When triclinic KZrF5 (P-1) is calculated with r2SCAN, the formation energy is -3.84 eV/atom.
When trigonal ScInSi2 (P-3m1) is calculated with RPA@r²SCAN, the formation energy is -0.11 eV/atom.
When CuZn3 (Cmcm) is calculated with r2SCAN, the field gradient Vzz (Cu) is 0.91 ×10²¹ V/m², the field gradient's asymmetry (Cu) is 0.76, the quadrupole coupling size (Cu) is 4.83 MHz and the highest NQR line (Cu) is 2.64 MHz.
When triclinic MgNb4O10 (P1) (at 300 K) is calculated with r2SCAN, the frequency below which heat is carried (50%) is 67 cm-1 and the frequency below which heat is carried (90%) is 178 cm-1.
We ran HSE06 on monoclinic CuS (C2/c) and found that its calculated band gap is 0.00 eV.
When PbSnO4 (I-4m2) is calculated with r2SCAN, the magnetic moment is 0.00 μB/atom.
When trigonal Mg5O(OH)8 (P-3m1) is calculated with r²SCAN+rVV10 shifted to the HSE06 gap, the refractive index at 589 nm (across c) is 1.58 and the refractive index at 589 nm (along c) is 1.61.
When Pb4SnS4Se (R-3m) (+1% biaxial strain in the (0001) plane) is calculated with HISS, the calculated band gap is 0.59 eV.
When a Vac_Se center in rhombohedral Ag3VSe3S (R3m) (in the growth that favours it most) is calculated with r²SCAN+rVV10 with HSE06 band edges (remark: further charges may be stable), the formation energy with Fermi level in mid gap is 1.51 eV.
When the (10-11) surface of rhombohedral ScGa(BO3)2 (R-3) (half a layer of Ga termination above O) is calculated with r2SCAN, the filled surface states above valence top is 0.48 eV and the tensile surface stress averaged over directions is -0.3 N/m.
When hexagonal CeAgGe (P6_3mc) is calculated with MACE-MPA-0 (machine-learned potential), the formation energy is -0.51 eV/atom.
When rhombohedral Y2NiIr3 (R-3m) is calculated with r2SCAN, the bulk modulus is 192 GPa.